Simulation summary

DFT-r2SCAN run on disilver sulfide [No. 63] finished: bulk modulus B = 24.6 GPa
DFT-r2SCAN run on CaRh₂IrC (calcium rhodium iridium carbide) [No. 123] finished: bulk modulus B = 197 GPa